First-principles data

crystal & symmetry & method & result \\
\hline
Sr2Au6Ge & Fm-3m & MS1 & unit cell volume (Z = 4) 793.1 Å³ \\
Ruddlesden–Popper Sr$_4$Cr$_3$O$_{10}$ & - & r²SCAN & unit cell volume (34 atoms) 402.2 Å³ \\